Computed values

At the r2SCAN level, a (0001)-oriented surface of D019 Fe3Sn (P63/mmc, no. 194) shows an E_vac − EF of 4.5 eV.

At the PBEsol+DMFT level, tetragonal VAu (P4/mmm, no. 123) (remark: not the ground state) shows a largest paramagnetic-state d-shell local moment at long times of 1.088 Bohr magnetons, a maximum equal-time d-shell moment of 2.259 Bohr magnetons and an effective mass enhancement of 2.024.

According to optPBE-vdW, FeCuO3 (R-3) has a largest local magnetic moment (spin contribution) of 1.857 Bohr magnetons.

At the HSE06 level, Li8SiO6 (P63cm) shows a high-frequency dielectric constant ε∞ of 2.57 and a lowest zone-centre optical mode frequency of 144 1/cm.

At the r2SCAN with HSE06 band edges level, N on S's site in AuGaS2 (Cc) (site 4a at 0.26 0.17 0.77) (remark: further charges may be stable) shows a N_unpaired (q = 0) of 1 and a N_unpaired (q = -1) of 0.00.

At the r2SCAN level, orthorhombic V6PtAl5 (Immm, no. 71) shows a V 3d partial density of states at the Fermi level per eV per V atom of 0.51, a Pt 5d partial density of states at the Fermi level per eV per Pt atom of 0.14 and an Al 3p partial density of states at the Fermi level per eV per Al atom of 0.11.

According to r2SCAN, cubic La12SnSi6 (Im-3, no. 204) has an imaginary part of the dielectric constant due to interband transitions at 3 eV of 11 and an imaginary part of the dielectric constant due to interband transitions at 5 eV of 6.5.

At the r2SCAN+U level, trigonal KTlUCl6 (P-31c, no. 163) shows a magnetic moment on the uranium atom of 1.89 Bohr magnetons.

At the r2SCAN level, tetragonal HfTi2Ga4 (I4/mmm, no. 139) shows a Hf 5d partial density of states at the Fermi level per eV per Hf atom of 0.78, a Ti 3d partial density of states at the Fermi level per eV per Ti atom of 1.34, a Ga 4s partial density of states at the Fermi level per eV per Ga atom of 0.012 and a Ga 4p partial density of states at the Fermi level per eV per Ga atom of 0.16.

At the r2SCAN level, monoclinic MgZnHfO4 (Cm, no. 8) shows a median optical excitation energy of 9.813 eV.

At the r2SCAN shifted to the HSE06 gap level, monoclinic CaYAl3O7 (P21, no. 4) shows an absorption threshold for vertical transitions at α = 1 μm⁻¹ of 6.20 eV, a computed absorption edge offset above Eg of 0.23 eV, an absorption threshold for vertical transitions at α = 10 μm⁻¹ of 7.11 eV, a direct absorption coefficient at 589 nm of 0.00 per μm and an ideal solar cell efficiency for a 0.5 μm thick absorber with direct absorption only of 0.0 %.

According to PBEsol, hexagonal La2PtZnSi2 (P-6m2, no. 187) has a N(E) within ~0.2 eV of EF of 0.790 states/eV per atom, a VRH shear modulus G of 43.65 GPa, a modulus of elasticity (Hill average) of 113.2 GPa, an elastic stiffness coefficient c11 of 165.1 GPa, an elastic stiffness coefficient c12 of 64.22 GPa and an elastic stiffness coefficient c13 of 68.32 GPa.

According to r2SCAN, rhombohedral Co2Sn3S3 (R-3, no. 148) has an adhesion energy per unit area on MgO(001) from r2SCAN DFT of 0.08 J m⁻², a MgO(001) interface energy σ_int from r2SCAN DFT of 2.02 J m⁻² and a W_adh/(2γ_film) on MgO(001) calculated with r²SCAN of 0.04.

At the r2SCAN+rVV10 level, AgBiTeSe (P63mc) shows a density ρ of 7.27 g/cm3.

At the PBE0 level, a silicon–oxygen divacancy (V_{Si}–V_{O}) in low quartz (silica) (remark: v_O–v_Si(-4) may not be converged; v_Si(-4) may not be converged) shows a binding energy for V_{O}⁰ + V_{Si}⁻⁴ ⇌ (V_{O}-V_{Si})⁻⁴ (energy released on pairing) of 1.01 eV.

At the r2SCAN+rVV10 level, HfO2(111) [Fm-3m] (distorted by relaxation) on a Pd(111) [Fm-3m] substrate (remark: it rests on a soft mode; an idealized interface; this method failed its lab check) shows an inverse interface capacitance with both electronic and lattice screening of 1.1 m²/F and a ΔEOT in the static (relaxed-ion) limit of 0.4 Å.

According to r2SCAN, Ca2La3Si3O13 (P63/m) has a mn* parallel to the (001) plane of 34 m₀ and an electron effective mass along [001] of 2.8 m₀.

At the r2SCAN+U+rVV10 level, a (0001)-oriented surface of hexagonal Cs3Cr2Br9 (P63/mmc, no. 194) (terminated by Cs over 3 Br, from the bulk band edges) shows a surface IP of 6.4 eV.

According to HSE06+BSE, orthorhombic C5H3I2N (Fmm2, no. 42) has an Eb^exc of the direct-exciton ground state of 1.460 eV, an optical gap (lowest bright exciton) of 3.151 eV and a n at 589 nm including e–h interaction of 2.099.

According to r2SCAN+D3(BJ), ZrP2O6H2 (P-3m1) (+0.8% biaxial strain in the (0001) plane) has an electron effective mass m* of 1.00 m₀.

At the r2SCAN+rVV10 level, P42/mnm MoO2(100) on I4/mmm Sr4P2O(001), fit 4 (remark: this method failed a lab check: work of separation) shows a work of separation (WoS) of 1.08 J m⁻².

According to r2SCAN+rVV10, Mn2Ga2S5 (P-3m1) has a bulk modulus B0 of 47 GPa.

At the PET-OMAD-S (machine-learned potential) level, tetragonal Zr4AlGe (I422, no. 97) shows a wavenumber of the lowest-lying optical phonon at the Brillouin zone centre (negative if imaginary) of 91.65 1/cm.

According to PBEsol, BaSrCu2As2 (P-3m1) (on the lattice of BaSrPt2As2) (remark: doubtful) has a phonon resistivity ρph perpendicular to c at T = 300 K of 61.60 μΩ-cm, a phonon resistivity ρph parallel to c at T = 300 K of 418.8 μΩ-cm, a λe-ph of 0.201 and an electron mean free path at 300 K of 8.355 nm.